Compound & Symmetry & Theory & Average Bader volume of Pd [Å³] & Average Bader volume of Ag [Å³] & Average Bader volume of Sn [Å³] \\
\hline
Pd8AgSn2 & Immm & r²SCAN & 17.0 & 15.4 & 15.3 \\